Computed values

When L12 TiPd3 is calculated with WC, the N(E) within ~0.2 eV of EF is 0.595 states/eV per atom and the mean Fermi velocity ⟨vF⟩ is 2.041 10⁵ m/s.
When the MoIr5 (010) surface in C2/m (7.7 Å film) is calculated with r2SCAN+SOC, the N(E) within ~0.2 eV of EF is 1.028 states/eV per atom.
When BaPtZn2Ga in I4mm is calculated with hybrid DFT (HSE06), the N(E) within ~0.2 eV of EF is 0.368 states/eV per atom.
When Zr3VN4 in Pmm2 is calculated with AM05, the N(E) within ~0.2 eV of EF is 0.479 states/eV per atom.
We ran MS2 on HfTaIn4 in P4/mmm (+2% biaxial strain in the (001) plane, other dimensions held) and found that its N(E) within ~0.2 eV of EF is 0.516 states/eV per atom.
We ran mBEEF on Ta2V3Ge in R-3m and found that its N(E) within ~0.2 eV of EF is 0.915 states/eV per atom.
When Hf2Ti2BiSb in I4mm is calculated with DFT (PBEsol), the N(E) within ~0.2 eV of EF is 0.608 states/eV per atom.
When HfZrC2 in P4/mmm is calculated with DFT (PBEsol), the N(E) within ~0.2 eV of EF is 0.142 states/eV per atom, the GH is 180.2 GPa, the aggregate Young's modulus Y (VRH) is 434.3 GPa, the C11 is 477.5 GPa, the C12 is 150.9 GPa and the C13 is 107.2 GPa.
We ran LAK on LaRuZn in P-6m2 and found that its N(E) within ~0.2 eV of EF is 0.527 states/eV per atom.
We ran hybrid DFT (HSE06) on Pt2CuZn in P4/mmm and found that its N(E) within ~0.2 eV of EF is 0.259 states/eV per atom, its mean Fermi velocity ⟨vF⟩ is 10.03 10⁵ m/s, its GH is 65.91 GPa, its aggregate Young's modulus Y (VRH) is 177.4 GPa, its C11 is 265.5 GPa and its C12 is 160.8 GPa.
When BaPb2 in P6/mmm is calculated with DFT (PBEsol), the N(E) within ~0.2 eV of EF is 0.624 states/eV per atom and the mean Fermi velocity ⟨vF⟩ is 5.748 10⁵ m/s.
We ran hybrid DFT (HSE06) on Hf2Ta2NbC5 in I4/mmm and found that its N(E) within ~0.2 eV of EF is 0.247 states/eV per atom.
When V2CSn MAX phase in P63/mmc is calculated with DFT-LDA, the N(E) within ~0.2 eV of EF is 0.737 states/eV per atom.
When MoRuAg in I4mm is calculated with LAK, the N(E) within ~0.2 eV of EF is 0.797 states/eV per atom and the mean Fermi velocity ⟨vF⟩ is 3.940 10⁵ m/s.
We ran DFT (PBEsol) on the V8Co (110) surface in I4/mmm (12.3 Å film) and found that its N(E) within ~0.2 eV of EF is 1.162 states/eV per atom.
We ran optB88-vdW on HgI in Cmme and found that its N(E) within ~0.2 eV of EF is 0.956 states/eV per atom and its mean Fermi velocity ⟨vF⟩ is 2.743 10⁵ m/s.
We ran rMS-RPBEl on a (0001) thin film of Ru2IrO6 (about 8 Å thick ({111} on the underlying cubic axes)) and found that its N(E) within ~0.2 eV of EF is 0.283 states/eV per atom.
We ran DFT-LDA on HgMgSe2 in Pmmn and found that its N(E) within ~0.2 eV of EF is 0.200 states/eV per atom.
When the Ba5Sr4 (100) surface in I4/mmm (14.3 Å film) is calculated with DFT (PBEsol), the N(E) within ~0.2 eV of EF is 1.460 states/eV per atom.
We ran M06-SX on PdNiInBi in P4mm and found that its N(E) within ~0.2 eV of EF is 0.296 states/eV per atom and its mean Fermi velocity ⟨vF⟩ is 8.524 10⁵ m/s.
We ran BEEF-vdW on the Pt (311) surface (5.9 Å film) and found that its N(E) within ~0.2 eV of EF is 1.322 states/eV per atom.
We ran PBEsol+SOC on V2Co3Al in P4/mmm and found that its N(E) within ~0.2 eV of EF is 0.828 states/eV per atom, its largest on-site spin moment is 1.276 Bohr magnetons and its max. abs. orbital moment on a single atom is 0.039 Bohr magnetons.
When Cd2Fe2Ge2N in C2/m is calculated with MS-PBEl, the N(E) within ~0.2 eV of EF is 0.443 states/eV per atom.
We ran DFT-LDA on TiMo2Sn in Ama2 and found that its N(E) within ~0.2 eV of EF is 0.603 states/eV per atom.
We ran DFT (PBEsol) on PbSi3C3Sn in Pm and found that its N(E) within ~0.2 eV of EF is 0.278 states/eV per atom.
When BaPbAu2As2 in P-3m1 (on the lattice of BaCaAu2As2) is calculated with hybrid DFT (HSE06), the N(E) within ~0.2 eV of EF is 0.084 states/eV per atom.
We ran SOGGA on Ti5Cu in Cmmm and found that its N(E) within ~0.2 eV of EF is 1.565 states/eV per atom.
We ran DFT (PBEsol) on Ti2AlC MAX phase in P63/mmc (-1% uniaxial strain along [1-100]) and found that its N(E) within ~0.2 eV of EF is 0.340 states/eV per atom, its strain-induced change in total energy is 1.332 meV atom⁻¹ and its uniaxial stress σ (positive in tension) is -3.053 GPa.
When Hf8Si in I4/mmm is calculated with MS0, the N(E) within ~0.2 eV of EF is 0.888 states/eV per atom.
Measurements on Fe3Ga (Fm-3m) find an ordered moment of 2.18 μB (for Fe, 298 K, site D). When L12 Fe3Ga in Pm-3m is calculated with optB86b-vdW, the N(E) within ~0.2 eV of EF is 0.565 states/eV per atom, the mean Fermi velocity ⟨vF⟩ is 2.679 10⁵ m/s, the electron spin polarization in an energy window around EF is -10.35 % and the largest on-site spin moment is 2.315 Bohr magnetons.
When TaSb4 in C2/c is calculated with DFT-LDA, the N(E) within ~0.2 eV of EF is 0.466 states/eV per atom.
When Y2PdCuAl4 in Amm2 is calculated with N12, the N(E) within ~0.2 eV of EF is 0.310 states/eV per atom.